Calculations on Ir$_2$Mg$_2$Si$_3$ [C2/m, no. 12] with DFT (r2SCAN) yield a mean Bader basin volume (Mg) of 5.8 Å³, a mean Bader basin volume (Ir) of 26.9 Å³ and a mean Bader basin volume (Si) of 14.5 Å³.

With DFT (r2SCAN), we obtain for Li2RaP2 [I4/mmm] a mean Bader basin volume (Li) of 3.7 Å³, a mean Bader basin volume (Ra) of 29.8 Å³ and a mean Bader basin volume (P) of 33.7 Å³.

Calculations on Co3PtAl4 [P4/mmm] with DFT (r2SCAN) yield a mean Bader basin volume (Co) of 17.2 Å³, a mean Bader basin volume (Pt) of 25.8 Å³ and a mean Bader basin volume (Al) of 5.2 Å³.

With DFT (r2SCAN), we obtain for ScGaF6 [Fm-3m] a mean Bader basin volume (Sc) of 8.1 Å³, a mean Bader basin volume (Ga) of 6.3 Å³ and a mean Bader basin volume (F) of 15.6 Å³.

Calculations on GaInSe$_3$ [Cmc2$_1$, no. 36] with r2SCAN+rVV10 yield a mean Bader basin volume (In) of 16.7 Å³, a mean Bader basin volume (Ga) of 14.8 Å³ and a mean Bader basin volume (Se) of 32.2 Å³.

Calculations on Au$_2$BaTe$_2$ [Pnma, no. 62] with r2SCAN+rVV10 yield a mean Bader basin volume (Ba) of 27.4 Å³, a mean Bader basin volume (Au) of 25.8 Å³ and a mean Bader basin volume (Te) of 32.6 Å³.

Calculations on Rh2MnAl [P4/mmm] with DFT (r2SCAN) yield a mean Bader basin volume (Rh) of 19.3 Å³, a mean Bader basin volume (Mn) of 10.0 Å³ and a mean Bader basin volume (Al) of 5.6 Å³.

With r2SCAN+U, we obtain for Ba4Pu3MoO12 [P-1] a mean Bader basin volume (Ba) of 23.7 Å³, a mean Bader basin volume (Pu) of 15.5 Å³, a mean Bader basin volume (Mo) of 10.9 Å³ and a mean Bader basin volume (O) of 14.3 Å³.

With DFT (r2SCAN), we obtain for CdO$_6$Pd$_2$Pt [Cmmm, no. 65] a mean Bader basin volume (Cd) of 13.6 Å³, a mean Bader basin volume (Pd) of 11.5 Å³, a mean Bader basin volume (Pt) of 16.8 Å³ and a mean Bader basin volume (O) of 10.4 Å³.

With DFT (r2SCAN), we obtain for AlCaInS$_4$ [Cmcm, no. 63] a mean Bader basin volume (Ca) of 13.4 Å³, a mean Bader basin volume (In) of 19.0 Å³, a mean Bader basin volume (Al) of 5.3 Å³ and a mean Bader basin volume (S) of 32.9 Å³.

With DFT (r2SCAN), we obtain for N$_4$Ta$_2$Y [Cmcm, no. 63] a mean Bader basin volume (Y) of 12.0 Å³, a mean Bader basin volume (Ta) of 10.1 Å³ and a mean Bader basin volume (N) of 12.4 Å³.

With DFT (r2SCAN), we obtain for As$_2$RhRuSr [I$\bar{4}$m2, no. 119] a mean Bader basin volume (Sr) of 19.2 Å³, a mean Bader basin volume (Ru) of 18.4 Å³, a mean Bader basin volume (Rh) of 18.5 Å³ and a mean Bader basin volume (As) of 22.1 Å³.

Calculations on KSrBO3 [P63/mmc] with DFT (r2SCAN) yield a mean Bader basin volume (K) of 19.6 Å³, a mean Bader basin volume (Sr) of 16.9 Å³, a mean Bader basin volume (B) of 1.7 Å³ and a mean Bader basin volume (O) of 17.8 Å³.

With DFT (r2SCAN), we obtain for FePtTa$_4$ [P4/mcc, no. 124] a mean Bader basin volume (Ta) of 16.3 Å³, a mean Bader basin volume (Fe) of 14.8 Å³ and a mean Bader basin volume (Pt) of 19.8 Å³.

With DFT (r2SCAN), we obtain for Pd$_4$Zn$_3$Zr$_2$ [C2/m, no. 12] a mean Bader basin volume (Zr) of 13.3 Å³, a mean Bader basin volume (Pd) of 18.7 Å³ and a mean Bader basin volume (Zn) of 13.7 Å³.

Calculations on Au$_2$CuZr [Pmmn, no. 59] with DFT (r2SCAN) yield a mean Bader basin volume (Zr) of 12.9 Å³, a mean Bader basin volume (Cu) of 13.3 Å³ and a mean Bader basin volume (Au) of 21.1 Å³.

Calculations on AgCu$_2$F$_8$ [P2$_1$/c, no. 14] with DFT (r2SCAN) yield a mean Bader basin volume (Ag) of 14.3 Å³, a mean Bader basin volume (Cu) of 9.0 Å³ and a mean Bader basin volume (F) of 13.1 Å³.

Calculations on BaIrAl2 [R3m] with DFT (r2SCAN) yield a mean Bader basin volume (Ba) of 31.4 Å³, a mean Bader basin volume (Ir) of 43.8 Å³ and a mean Bader basin volume (Al) of 12.4 Å³.

With DFT (r2SCAN), we obtain for Fe$_2$IrZr$_6$ [Immm, no. 71] a mean Bader basin volume (Zr) of 17.2 Å³, a mean Bader basin volume (Fe) of 19.5 Å³ and a mean Bader basin volume (Ir) of 30.7 Å³.

With r2SCAN+rVV10, we obtain for BrCu$_2$Te [P4mm, no. 99] a mean Bader basin volume (Cu) of 13.3 Å³, a mean Bader basin volume (Te) of 34.2 Å³ and a mean Bader basin volume (Br) of 30.6 Å³.

With DFT (r2SCAN), we obtain for CaLa2In3 [P-3m1] a mean Bader basin volume (Ca) of 15.7 Å³, a mean Bader basin volume (La) of 26.5 Å³ and a mean Bader basin volume (In) of 37.6 Å³.

With DFT (r2SCAN), we obtain for InMg$_2$Zn [P4/mmm, no. 123] a mean Bader basin volume (Mg) of 7.3 Å³, a mean Bader basin volume (Zn) of 31.4 Å³ and a mean Bader basin volume (In) of 34.6 Å³.

Calculations on SnSbTe3 [P21/m] with r2SCAN+rVV10 yield a mean Bader basin volume (Sn) of 23.5 Å³, a mean Bader basin volume (Sb) of 25.3 Å³ and a mean Bader basin volume (Te) of 37.7 Å³.

Calculations on Nb13Rh3 [Amm2] with DFT (r2SCAN) yield a mean Bader basin volume (Nb) of 16.5 Å³ and a mean Bader basin volume (Rh) of 19.9 Å³.